DFT results

formula  symmetry  method  remark  result
ordered Sn0.25Ge0.75  #31  CHGNet 0.3.0 (machine-learned potential)  doubtful: it relaxed to a cell whose proportions differ from the given one's by over 8%  volume of the conventional unit cell (8 atoms) 214.1 Å³
CsCo2S2  #139  PBEsol  -  unit cell volume (10 atoms) 186.8 Å³
PdSc2Te2  #139  r²SCAN+rVV10  -  cell volume V 239.4 Å³; number of atoms in the cell 10; volume per atom 23.94 Å³
Sc2Re2BC2  P1  r2SCAN  -  volume of the conventional unit cell 182.7 Å³; number of atoms in the cell 14; volume per atom 13.05 Å³